| compound | space group | system | functional | remark | (PF/τ)_max (300 K) [×10¹⁰ W/(m K² s)] | (PF/τ)_max (600 K) [×10¹⁰ W/(m K² s)] | (PF/τ)_max (900 K) [×10¹⁰ W/(m K² s)] |
|---|---|---|---|---|---|---|---|
| SnO | Pca21 | electrons | HSE06 + spin-orbit coupling | - | 12 | 43 | 78 |
| MgRuSn4 | No. 140 | electron transport | HSE06 + spin-orbit coupling | - | 6.3 | 6.2 | 4.4 |
| LuNbO4 | No. 12 | electron transport | HSE06 + spin-orbit coupling | - | 5.5 | 14 | 20 |
| La2Ag2O2TeSe | No. 99 | electron transport | HSE06 + spin-orbit coupling | - | 2.1 | 5.5 | 15 |
| AgCuCdSiSe4 | I-4 | electrons | HSE06 + spin-orbit coupling | - | 1.5 | 4.0 | 7.2 |
| AgGaSnTe4 | No. 82 | electron transport | r2SCAN + spin-orbit coupling | The undoped crystal's own electrons and holes change the coefficient by 10 μV/K or more up to 10¹⁹ per cm³ at 900 K, and the second set's often at heavier doping and lower temperature too. Those values hang on the gap, and on giving electrons and holes the same relaxation time. r2SCAN usually makes a gap too narrow. HSE06 gives these bands a gap of 0.96 eV | 6.0 | 18 | 28 |
| SrMg2CrN4 | No. 31 | holes | r2SCAN + spin-orbit coupling | - | 14 | 33 | 41 |
| MgSn2F6 | No. 14 | electron transport | HSE06 + spin-orbit coupling | - | 8.7 | 24 | 36 |